Computed values

crystal	symmetry	case	theory	vacuum work function [eV]
Mg4La2PtAg	Amm2	(110) surface, 5.8 Å film	HSEsol	3.4
Sc2TaNbGe2(001) surface	P-4m2	7.4 Å thick	HSE06	2.4
Sc2Mn3Ru(20-1) surface	C2/m	terminated by a half layer of Mn, with Sc beneath	r2SCAN	3.0
BaRh4Sn6(001) surface	I-42m	4.8 Å thick	optB88-vdW	4.6
LaMgPt(11-20) surface	P-62m	terminated by 2 Mg, with 3 Pt beneath	r2SCAN	3.3
NiPt2Si3(011) surface	Pnma	spin-unpolarized	r2SCAN	4.9
Y2IrAgC(110) surface	P4/mmm	terminated by 2 Y, with IrAgC beneath	r2SCAN	3.4
Mg3YSc3	-	(0001) film, ~13 Å thick, indexed on the ordered crystal's axes, outermost Mg replaced by In	r2SCAN	3.6
Sc5HfN6(010) surface	C2/m	14.2 Å thick	r2SCAN	2.1
Nb5Ga3	I4/mcm	(411) surface	PBEsol	4.2
BaCa14Mg(001) surface	Amm2	terminated by 4 Ca, with 4 Ca and BaCa2Mg beneath	r2SCAN	2.9
BaLaPt2Zn2(0001) surface	P-3m1	terminated by a half layer of Ba, with Zn beneath	r2SCAN	1.9
ZnCr3(SO4)6(01-12) surface	R3	O-terminated, with a half layer of O and O beneath	r2SCAN	8.1
CaZnGe(10-11) surface	P-6m2	Ca-terminated, with a half layer of Zn and ZnGe beneath	r2SCAN	3.1
TaNbNi2Al4(010) surface	Cm	5.6 Å thick	HSE06	4.4
CaMgAu2	-	(10-10) film, ~9 Å thick, indexed on the ordered crystal's axes	PBEsol	3.3